formula & space group & theory & remark & energy of mixing from CdTiN2 and MgTiN2 in the Pna21 structure [meV/atom] \\
\hline
triclinic Mg$_3$CdTi$_4$N$_8$ & P1, triclinic & optB88-vdW & doubtful: it includes the strain energy of another functional's geometry & 24.47 \\